DFT results

At the N12 level, CoB2O4 (space group No. 15) (up-up-down-down spin configuration) shows a maximum atom-resolved spin moment of 2.461 μB and a ΔE with respect to the parallel-spin start of 178.8 meV per Co atom.
According to HSE06, manganese tin oxide (MnSn3O8) (space group No. 166) has a maximum atom-resolved spin moment of 3.150 μB and a median of the optical transition energies of 7.733 eV.
According to HSE06, cobalt indium titanium oxide (CoIn2TiO6) (space group No. 146) has a maximum atom-resolved spin moment of 2.715 μB.
According to PBEsol+SOC, Pu2O2S (space group No. 164) (remark: doubtful: the moment doesn't fit the electron count, so bands are partly filled on this k-mesh) has a maximum atom-resolved spin moment of 4.550 μB and a maximum on-site orbital magnetic moment (absolute value) of 2.122 μB.
At the optPBE-vdW level, scheelite GdVO4 shows a maximum atom-resolved spin moment of 6.772 μB.
At the HISS level, the (100) surface of Ba2CrO3F (space group P4/nmm) (7.9 Å film) shows a maximum atom-resolved spin moment of 2.538 μB.
According to HSE06, Mg3Mn2HgSe6 (space group P3m1) (on the lattice of Mg3Mn2HgS6) has a maximum atom-resolved spin moment of 4.474 μB.
According to LDA+U, H4CuO2F2 (space group No. 12) has a maximum atom-resolved spin moment of 0.766 μB. Experiment gives H4CuO2F2 (C2/m) an ordered moment of 0.8 μB (for Cu, neutron diffraction).